First-principles data

- Ti2O3 (P-31c): DFT (PBEsol) total spin moment per formula unit 0.05 μB
- Lu2O2S (P-3m1): DFT (r2SCAN) magnetic moment per formula unit 0.00 μB
- Zn2Ga2O5 (C2221): DFT (r2SCAN) magnetic moment 0.00 μB per formula unit
- HfO2 (Pmn21): hybrid DFT (HSE06) magnetic moment 0.00 μB per formula unit